Calculated properties

* monoclinic Co1 Na2 Ni1 O4 [C2/m, No. 12]: DFT (PBEsol) unit cell volume (Z = 2) 152.2 Å³
* cubic In3 Sc4 Zn1 [Im$\bar{3}$m, No. 229]: r2SCAN meta-GGA volume of the conventional unit cell (16 atoms) 342.2 Å³
* rhombohedral Bi1 O3 Ru1 [R3c, No. 161]: MACE-MPA-0 (machine-learned potential) unit cell volume (hexagonal axes) 383.5 Å³, number of atoms in the cell 30
* rhombohedral C2 Si1 W1 [R3m, No. 160]: PET-OMat-S (machine-learned potential) unit cell volume (hexagonal axes, Z = 3) 140.5 Å³
* PtTiN2 [R-3m]: DFT (PBE) cell volume V (hexagonal axes, Z = 3) 127.8 Å³
* CsRbOsO4 [I-4]: HSE06 hybrid DFT cell volume V 389.2 Å³, number of formula units Z 2
* monoclinic Bi1 Ca2 N3 Sr1 [P2$_1$/m, No. 11]: r2SCAN meta-GGA unit cell volume 600.0 Å³, number of formula units Z 4, volume per atom 21.43 Å³
* hexagonal Al1 Mo1 Ru1 [P$\bar{6}$m2, No. 187]: r2SCAN meta-GGA unit cell volume (3 atoms) 43.70 Å³
* orthorhombic B2 Ta1 [Pmmn, No. 59]: PET-OMAD-S (machine-learned potential) volume of the unit cell (6 atoms) 61.32 Å³
* tetragonal Cu3 Ge1 [I4/mmm, No. 139]: DFT (PBEsol) unit-cell volume 97.79 Å³, number of formula units Z 2, volume per atom 12.22 Å³
* cubic Laves phase NbCo$_2$: revPBE+D3 conventional cell volume (Z = 8) 291.4 Å³
* In4GaP5 [R3m]: TM volume of the unit cell (hexagonal axes) 729.6 Å³, number of formula units Z 3
* trigonal Na3 O8 V3 [P$\bar{3}$, No. 147]: r2SCAN+U volume of the unit cell 175.6 Å³, number of formula units Z 1
* tetragonal C1 Co2 Ru1 Sc1 [P4/mmm, No. 123]: PET-OMat-S (machine-learned potential) cell volume (5 atoms) 59.72 Å³, volume per atom 11.94 Å³
* Cd4IrAuIn2 [P-6m2]: mBEEF unit cell volume 164.9 Å³, number of atoms in the cell 8
* cubic Cd3 Ge5 Pt4 [P$\bar{4}$3m, No. 215]: DFT (PBEsol) conventional cell volume (12 atoms) 229.1 Å³, volume per atom 19.09 Å³
* SrMg4Ag2 [P42/mnm]: r2SCAN meta-GGA unit cell volume (14 atoms) 333.2 Å³
* tetragonal Eu1 O4 V1 [I4$_1$/amd, No. 141]: revPBE+D3 volume of the unit cell (24 atoms) 339.6 Å³
* monoclinic Cs1 Na1 P2 S6 [C2, No. 5]: r2SCAN+rVV10 unit cell volume 527.8 Å³, number of formula units Z 2
* rhombohedral Na1 O3 Ta1 [R$\bar{3}$, No. 148]: RPBE unit cell volume (hexagonal axes, Z = 6) 414.4 Å³
* monoclinic P1 Si1 [C2/m, No. 12]: HSE06 hybrid DFT unit cell volume 567.1 Å³, number of formula units Z 12
* orthorhombic Co5 Ta3 [Cmmm, No. 65]: r2SCAN meta-GGA unit cell volume 206.6 Å³, number of formula units Z 2
* trigonal Li2 Rb1 Sb2 Sc1 [P$\bar{3}$m1, No. 164]: SG4 volume of the unit cell (Z = 1) 157.9 Å³
* tetragonal Ag1 Br3 Na2 [I4/mmm, No. 139]: DFT (PBEsol) volume of the unit cell 296.0 Å³, number of atoms in the cell 12
* hexagonal Ga5 Ir1 Zr3 [P$\bar{6}$2m, No. 189]: r2SCAN meta-GGA volume of the conventional unit cell (Z = 1) 156.0 Å³
* rhombohedral Be2 O6 Sr2 Ti1 [R$\bar{3}$m, No. 166]: r2SCAN meta-GGA unit-cell volume (hexagonal axes) 377.8 Å³, number of formula units Z 3
* cubic Ge1 Zr1 [Fm$\bar{3}$m, No. 225]: r2SCAN meta-GGA unit-cell volume 163.8 Å³, number of formula units Z 4
* rhombohedral In1 Na1 Se2 [R$\bar{3}$m, No. 166]: r2SCAN+rVV10 conventional cell volume (hexagonal axes, Z = 3) 283.3 Å³
* trigonal Ca1 O6 Se1 Zr1 [P312, No. 149]: PET-OMat-S (machine-learned potential) cell volume (9 atoms) 120.0 Å³
* trigonal ordered Mg$_{0.5}$Zn$_{0.5}$S$_{0.875}$Se$_{0.125}$ [P3m1, No. 156]: r2SCAN+SOC volume of the unit cell (16 atoms) 344.0 Å³
* Cr4C3N [Pm-3m]: SevenNet-0 (machine-learned potential) (remark: not the ground state) cell volume V (Z = 1) 68.71 Å³
* rhombohedral Co1 O1 Pt1 Se1 [R3m, No. 160]: PET-OMAD-S (machine-learned potential) unit cell volume (hexagonal axes) 159.5 Å³, number of atoms in the cell 12